Computed values

Fm$\bar{3}$m Cs$_2$TeCl$_6$(100) on a P4/nmm WO$_3$(001) substrate by r2SCAN+rVV10 with HSE06 band edges -> valence-band offset (film minus the substrate) 1.54 eV, conduction-band offset (film minus the substrate) 3.07 eV
I4/mmm Ba4As2O(001) on Aea2 Si2CN4(100) by r2SCAN+rVV10 with HSE06 band edges -> valence-band offset (film minus the substrate) 2.85 eV, conduction-band offset (film minus the substrate) -1.79 eV
Fm$\bar{3}$m CaF$_2$(110) on a Pna2$_1$ MgGeN$_2$(010) substrate by r2SCAN+rVV10 with HSE06 band edges -> valence-band offset (film minus the substrate) -4.36 eV, conduction-band offset (film minus the substrate) 0.965 eV
I4$_1$/amd LuVO$_4$(100) on a P6$_3$/mmc MoTe$_2$(0001) substrate by r2SCAN+rVV10 with HSE06 band edges -> valence-band offset (film minus the substrate) -3.36 eV, conduction-band offset (film minus the substrate) -0.14 eV
Immm K$_2$PtS$_2$(011) on a Fd$\bar{3}$m Ge(111) substrate, coincidence cell 3 by r2SCAN+rVV10 with HSE06 band edges -> valence-band offset (film minus the substrate) -1.75 eV, conduction-band offset (film minus the substrate) -0.0147 eV
F$\bar{4}$3m ErNiSb(110) on a P4/nmm BiOF(001) substrate by r2SCAN+rVV10 with HSE06 band edges (remark: 4f levels left out) -> valence-band offset (film minus the substrate) 3.04 eV, conduction-band offset (film minus the substrate) -0.765 eV
Pnma CaSnO$_3$(001) on a P4$_2$/mnm SnO$_2$(100) substrate by r2SCAN+rVV10 with HSE06 band edges -> valence-band offset (film minus the substrate) -0.388 eV, conduction-band offset (film minus the substrate) 0.967 eV
Pnma GeS(100) on a P4$_2$/n Ag$_4$SiO$_4$(101) substrate by r2SCAN+rVV10 with HSE06 band edges -> valence-band offset (film minus the substrate) 0.746 eV, conduction-band offset (film minus the substrate) 0.637 eV
R$\bar{3}$m B$_6$P(0001) on a P6$_3$/mmc MoTe$_2$(0001) substrate by r2SCAN+rVV10 with HSE06 band edges -> valence-band offset (film minus the substrate) -1.79 eV, conduction-band offset (film minus the substrate) 0.20 eV
F-43m BeTe(100) on I-42d ZnSnP2(100), fit 2 by r2SCAN+rVV10 (remark: not checked against measurements) -> valence-band offset (film minus the substrate) -0.26 eV, conduction-band offset (film minus the substrate) 0.48 eV
P-3m1 MgI2(0001) on I41/amd YVO4(100) by r2SCAN+rVV10 with HSE06 band edges -> valence-band offset (film minus the substrate) 1.95 eV, conduction-band offset (film minus the substrate) 1.63 eV
P6$_3$mc PbI$_2$(0001) [4H polytype] on a Pnma PbCl$_2$(001) substrate by r2SCAN+rVV10 with HSE06 band edges -> valence-band offset (film minus the substrate) 0.640 eV, conduction-band offset (film minus the substrate) -1.42 eV
P$\bar{3}$m1 SrZn$_2$P$_2$(10$\bar{1}$1) on an I$\bar{4}$2d AgAlS$_2$(110) substrate by r2SCAN+rVV10 with HSE06 band edges -> valence-band offset (film minus the substrate) 1.77 eV, conduction-band offset (film minus the substrate) 0.0231 eV
P$\bar{4}$2$_1$m BaS$_3$(100) on a R$\bar{3}$c Al$_2$O$_3$(0001) substrate by r2SCAN+rVV10 with HSE06 band edges -> valence-band offset (film minus the substrate) 3.76 eV, conduction-band offset (film minus the substrate) -1.99 eV
Pna21 CdP2(010) on Cmc21 Si2N2O(110) by r2SCAN+rVV10 with HSE06 band edges -> valence-band offset (film minus the substrate) 1.23 eV, conduction-band offset (film minus the substrate) -3.31 eV
Fm-3m SrSe(100) on P63/mmc Li3As(0001) by r2SCAN+rVV10 with HSE06 band edges -> valence-band offset (film minus the substrate) -1.60 eV, conduction-band offset (film minus the substrate) 0.26 eV
P63mc AlN(11-20) on Pbcn BiVO4(010) by r2SCAN+rVV10 with HSE06 band edges -> valence-band offset (film minus the substrate) 0.27 eV, conduction-band offset (film minus the substrate) 2.36 eV
Aea2 Si$_2$CN$_4$(100) on a F$\bar{4}$3m NdPdBi(110) substrate by r2SCAN+rVV10 with HSE06 band edges (remark: 4f levels left out) -> valence-band offset (film minus the substrate) -2.76 eV, conduction-band offset (film minus the substrate) 2.79 eV
Fm$\bar{3}$m CaS(100) on a Fd$\bar{3}$m Si(100) substrate by r2SCAN+rVV10 with HSE06 band edges -> valence-band offset (film minus the substrate) -1.85 eV, conduction-band offset (film minus the substrate) 0.433 eV
Fm$\bar{3}$m CaSe(100) on a C2/c Lu$_2$SiO$_5$(10$\bar{1}$) substrate by r2SCAN+rVV10 with HSE06 band edges -> valence-band offset (film minus the substrate) 2.79 eV, conduction-band offset (film minus the substrate) -0.882 eV
P6$_3$/mmc InGaO$_3$(11$\bar{2}$0) on a F$\bar{4}$3m GaAs(110) substrate by r2SCAN+rVV10 with HSE06 band edges -> valence-band offset (film minus the substrate) -2.95 eV, conduction-band offset (film minus the substrate) -0.958 eV
F$\bar{4}$3m CuCl(100) on a F$\bar{4}$3m GaP(100) substrate, coincidence cell 2 by r2SCAN+rVV10 with HSE06 band edges (remark: this method missed its lab check) -> valence-band offset (film minus the substrate) 0.17 eV, conduction-band offset (film minus the substrate) 0.32 eV
Cmcm Ta$_3$N$_5$(001) on a Cmc2$_1$ K$_2$Se$_3$(100) substrate by r2SCAN+rVV10 with HSE06 band edges -> valence-band offset (film minus the substrate) -0.33 eV, conduction-band offset (film minus the substrate) 0.42 eV
Ia$\bar{3}$ Y$_2$O$_3$(110) on a F$\bar{4}$3m BP(110) substrate by r2SCAN+rVV10 with HSE06 band edges -> valence-band offset (film minus the substrate) -2.58 eV, conduction-band offset (film minus the substrate) 1.15 eV
Cc Cu$_2$SiS$_3$(010) on a Pm$\bar{3}$m CsBr(110) substrate by r2SCAN+rVV10 with HSE06 band edges -> valence-band offset (film minus the substrate) 1.69 eV, conduction-band offset (film minus the substrate) -1.37 eV
P6$_3$mc CdS(10$\bar{1}$0) on a Pmn2$_1$ Cu$_2$HgSiSe$_4$(010) substrate by r2SCAN+rVV10 with HSE06 band edges -> valence-band offset (film minus the substrate) -0.71 eV, conduction-band offset (film minus the substrate) 0.44 eV
P63mc InN(10-10) on R-3m Sr2NI(11-20), fit 2 by r2SCAN+rVV10 with HSE06 band edges -> valence-band offset (film minus the substrate) -0.287 eV, conduction-band offset (film minus the substrate) -2.40 eV
Pm$\bar{3}$m Rb$_3$AuO(110) on a R$\bar{3}$m KNdTe$_2$(10$\bar{1}$4) substrate by r2SCAN+rVV10 with HSE06 band edges (remark: 4f levels left out) -> valence-band offset (film minus the substrate) 0.42 eV, conduction-band offset (film minus the substrate) -0.19 eV
Fm$\bar{3}$m K$_2$S(111) on a F$\bar{4}$3m InSb(110) substrate by r2SCAN+rVV10 with HSE06 band edges -> valence-band offset (film minus the substrate) -0.37 eV, conduction-band offset (film minus the substrate) 2.90 eV
P212121 BaSiO3(001) on P63mc BeO(10-10) by r2SCAN+rVV10 with HSE06 band edges -> valence-band offset (film minus the substrate) -0.0344 eV, conduction-band offset (film minus the substrate) -3.17 eV
Pmmm KAuO$_2$(001) on a R$\bar{3}$m Ba$_3$As$_2$O$_8$(01$\bar{1}$5) substrate by r2SCAN+rVV10 with HSE06 band edges -> valence-band offset (film minus the substrate) 4.78 eV, conduction-band offset (film minus the substrate) 1.41 eV
F$\bar{4}$3m InP(110) on a P31c Ge$_3$N$_4$(10$\bar{1}$0) substrate by r2SCAN+rVV10 with HSE06 band edges -> valence-band offset (film minus the substrate) 1.33 eV, conduction-band offset (film minus the substrate) -1.11 eV